DFT results

crystal, space group, functional, result
LiBa4Pu3O12, #12, r²SCAN, electron density of states mass 9.0 m_e; effective density of conduction states at 300 K 6.7e+20 per cm³; distance to the next conduction band of its spin 0.00 eV; distance to the conduction bottom of the other spin 0.05 eV; hole mass 3.2 m_e; hole density of states mass 2.2 m_e
Fr2OsBrClF4, #42, r²SCAN, electron density of states mass 15 m_e; effective density of conduction states at 300 K 1.4e+21 per cm³; distance to the next conduction band of its spin 0.34 eV; hole mass 13 m_e; hole density of states mass 7.2 m_e; effective density of valence states at 300 K 4.8e+20 per cm³
CsSrGaF6, #149, r²SCAN, electron density of states mass 0.58 m_e; effective density of conduction states at 300 K 1.1e+19 per cm³; distance to the next conduction band 2.36 eV; hole mass 9.7 m_e; hole density of states mass 6.0 m_e; effective density of valence states at 300 K 3.7e+20 per cm³
Ca(SH)2, P-3m1, r2SCAN+rVV10, electron density of states mass 1.6 m_e; effective density of conduction states at 300 K 5e+19 per cm³; distance to the next conduction band 1.76 eV; hole mass 1.3 m_e; hole density of states mass 2.7 m_e; effective density of valence states at 300 K 1.1e+20 per cm³
AcIn(PO4)2, #147, r²SCAN, electron density of states mass 0.51 m_e; effective density of conduction states at 300 K 9e+18 per cm³; distance to the next conduction band 2.45 eV; hole mass 2.3 m_e; hole density of states mass 4.2 m_e; effective density of valence states at 300 K 2.2e+20 per cm³
Sr2CmOsO6, #14, r²SCAN, electron density of states mass 0.48 m_e; effective density of conduction states at 300 K 8.4e+18 per cm³; distance to the next conduction band of its spin 0.00 eV; distance to the conduction bottom of the other spin 2.50 eV; hole mass 2.6 m_e; hole density of states mass 3.0 m_e
NaPmTe2, #166, r2SCAN+rVV10, electron density of states mass 1.2 m_e; effective density of conduction states at 300 K 3.2e+19 per cm³; distance to the next conduction band 2.13 eV; hole mass 0.59 m_e; hole density of states mass 1.1 m_e; effective density of valence states at 300 K 3e+19 per cm³
LiZnF4, #14, r²SCAN, electron density of states mass 3.5 m_e; effective density of conduction states at 300 K 1.6e+20 per cm³; distance to the next conduction band of its spin 0.03 eV; hole mass 3.7 m_e; hole density of states mass 2.5 m_e; effective density of valence states at 300 K 1e+20 per cm³
YAlCO, #186, r²SCAN, electron density of states mass 1.5 m_e; effective density of conduction states at 300 K 4.6e+19 per cm³; distance to the next conduction band 0.17 eV; hole mass 0.97 m_e; hole density of states mass 1.9 m_e; effective density of valence states at 300 K 6.4e+19 per cm³
Li4Dy3ScSe8, #166, r²SCAN, electron density of states mass 0.68 m_e; effective density of conduction states at 300 K 1.4e+19 per cm³; distance to the next conduction band 0.04 eV; hole mass 0.78 m_e; hole density of states mass 2.3 m_e; effective density of valence states at 300 K 8.6e+19 per cm³
Ba3AlP3, #14, r2SCAN+rVV10, electron density of states mass 1.1 m_e; effective density of conduction states at 300 K 2.8e+19 per cm³; distance to the next conduction band 0.00 eV; hole mass 2.7 m_e; hole density of states mass 6.7 m_e; effective density of valence states at 300 K 4.3e+20 per cm³
Ca3Ga2Si3O12 garnet, -, r²SCAN, electron density of states mass 0.44 m_e; effective density of conduction states at 300 K 7.4e+18 per cm³; distance to the next conduction band 0.91 eV; hole mass 7.4 m_e; hole density of states mass 10 m_e; effective density of valence states at 300 K 8.4e+20 per cm³
C12H15NO8S, #4, r2SCAN+rVV10, electron density of states mass 20 m_e; effective density of conduction states at 300 K 2.2e+21 per cm³; distance to the next conduction band 0.00 eV; hole mass 24 m_e; hole density of states mass 14 m_e; effective density of valence states at 300 K 1.2e+21 per cm³
Y2MgMnO6, #12, r2SCAN+U, electron density of states mass 4.4 m_e; effective density of conduction states at 300 K 2.3e+20 per cm³; distance to the next conduction band of its spin 0.19 eV; hole mass 1.9 m_e; hole density of states mass 3.2 m_e; effective density of valence states at 300 K 1.4e+20 per cm³
VCrAl, #12, r²SCAN, electron density of states mass 7.1 m_e; effective density of conduction states at 300 K 4.7e+20 per cm³; distance to the next conduction band of its spin 0.14 eV; hole mass 2.2 m_e; hole density of states mass 5.7 m_e; effective density of valence states at 300 K 3.4e+20 per cm³
KCa2TcN4, #31, r²SCAN, electron density of states mass 6.3 m_e; effective density of conduction states at 300 K 4e+20 per cm³; distance to the next conduction band 0.00 eV; hole mass 9.0 m_e; hole density of states mass 8.6 m_e; effective density of valence states at 300 K 6.4e+20 per cm³
Tl3Mg2F7, I4/mmm, r²SCAN, electron density of states mass 2.2 m_e; effective density of conduction states at 300 K 8.4e+19 per cm³; distance to the next conduction band 0.03 eV; hole mass 1.5 m_e; hole density of states mass 4.0 m_e; effective density of valence states at 300 K 2e+20 per cm³
tetragonal tungsten bronze Ba3ZrNb4O15, -, r²SCAN, electron density of states mass 3.1 m_e; effective density of conduction states at 300 K 1.4e+20 per cm³; distance to the next conduction band 0.00 eV; hole mass 0.69 m_e; hole density of states mass 4.3 m_e; effective density of valence states at 300 K 2.2e+20 per cm³
CeAg3F7, #8, r²SCAN, electron density of states mass 48 m_e; effective density of conduction states at 300 K 8.4e+21 per cm³; distance to the next conduction band 0.09 eV; hole mass 12 m_e; hole density of states mass 16 m_e; effective density of valence states at 300 K 1.6e+21 per cm³
CaY2SnO6, #146, r²SCAN, electron density of states mass 0.50 m_e; effective density of conduction states at 300 K 8.8e+18 per cm³; distance to the next conduction band 1.98 eV; hole mass 5.2 m_e; hole density of states mass 11 m_e; effective density of valence states at 300 K 8.6e+20 per cm³
VF4, #55, r2SCAN+U+rVV10, electron density of states mass 21 m_e; effective density of conduction states at 300 K 2.3e+21 per cm³; distance to the next conduction band of its spin 0.00 eV; distance to the conduction bottom of the other spin 0.70 eV; hole mass 8.1 m_e; hole density of states mass 20 m_e
Rb2BaPb2S4, C2/m, r2SCAN+rVV10, electron density of states mass 0.69 m_e; effective density of conduction states at 300 K 1.4e+19 per cm³; distance to the next conduction band 0.84 eV; hole mass 1.2 m_e; hole density of states mass 2.8 m_e; effective density of valence states at 300 K 1.2e+20 per cm³
Na2TlSbF6, R3, r²SCAN, electron density of states mass 1.7 m_e; effective density of conduction states at 300 K 5.5e+19 per cm³; distance to the next conduction band 0.66 eV; hole mass 9.8 m_e; hole density of states mass 12 m_e; effective density of valence states at 300 K 1e+21 per cm³
Sr4Te3S, P2/c, r2SCAN+rVV10, electron density of states mass 0.86 m_e; effective density of conduction states at 300 K 2e+19 per cm³; distance to the next conduction band 0.00 eV; hole mass 0.69 m_e; hole density of states mass 0.71 m_e; effective density of valence states at 300 K 1.5e+19 per cm³
ordered Hg0.5Zn0.5NiF4, #65, r2SCAN+U, electron density of states mass 0.54 m_e; effective density of conduction states at 300 K 9.9e+18 per cm³; distance to the next conduction band of its spin 1.39 eV; hole mass 4.5 m_e; hole density of states mass 5.8 m_e; effective density of valence states at 300 K 3.5e+20 per cm³
(NH4)2CrF6, P-3m1, r2SCAN+U+rVV10, electron density of states mass 8.4 m_e; effective density of conduction states at 300 K 6.1e+20 per cm³; distance to the next conduction band of its spin 2.86 eV; distance to the conduction bottom of the other spin 1.50 eV; hole mass 14 m_e; hole density of states mass 11 m_e
BaLaS2F, #129, r2SCAN+rVV10, electron density of states mass 0.98 m_e; effective density of conduction states at 300 K 2.4e+19 per cm³; distance to the next conduction band 0.64 eV; hole mass 2.1 m_e; hole density of states mass 5.6 m_e; effective density of valence states at 300 K 3.4e+20 per cm³
Sr4SbS2, #63, r2SCAN+rVV10, electron density of states mass 0.42 m_e; effective density of conduction states at 300 K 6.7e+18 per cm³; distance to the next conduction band of its spin 0.18 eV; hole mass 6.9 m_e; hole density of states mass 7.7 m_e; effective density of valence states at 300 K 5.3e+20 per cm³
CuNbF6, Fm-3m, r²SCAN, electron density of states mass 17 m_e; effective density of conduction states at 300 K 1.8e+21 per cm³; distance to the next conduction band 0.00 eV; hole mass 4.8 m_e; hole density of states mass 27 m_e; effective density of valence states at 300 K 3.4e+21 per cm³
Rb4As2Se5, Cm, r2SCAN+rVV10, electron density of states mass 1.8 m_e; effective density of conduction states at 300 K 5.9e+19 per cm³; distance to the next conduction band 0.11 eV; hole mass 3.1 m_e; hole density of states mass 6.3 m_e; effective density of valence states at 300 K 4e+20 per cm³
Rb2NaGaCl6, #164, r2SCAN+rVV10, electron density of states mass 0.72 m_e; effective density of conduction states at 300 K 1.5e+19 per cm³; distance to the next conduction band 2.41 eV; hole mass 2.6 m_e; hole density of states mass 2.8 m_e; effective density of valence states at 300 K 1.2e+20 per cm³
KHgPdF6, #5, r²SCAN, electron density of states mass 10 m_e; effective density of conduction states at 300 K 8.4e+20 per cm³; distance to the next conduction band of its spin 0.96 eV; distance to the conduction bottom of the other spin 0.32 eV; hole mass 32 m_e; hole density of states mass 18 m_e